DFT results

## UCo2Ge2 [No. 139]
r2SCAN meta-GGA results
nearest-neighbour Co–Ge distance: 2.34 Å
nearest-neighbour U–Co distance: 3.13 Å

## Ti6CuTe2 [No. 189]
SG4 results
atomic volume: 17.1 Å^3/atom